DFT results

## LaPt2GaSi (space group P4/nmm)
r²SCAN results
magnitude of the Ga quadrupole coupling constant: 11.2 MHz
highest NQR transition frequency for Ga: 5.60 MHz
main component Vzz of the EFG tensor at Si: -1.03 ×10²¹ V/m²
silicon electric field gradient (EFG) asymmetry parameter: 0.00

## MgAg2TiS4 (space group I-4), As substituting for S, 1 in 16
TPSS results
net spin magnetic moment per cell: 1 μ_B
maximum local spin moment: 0.231 μ_B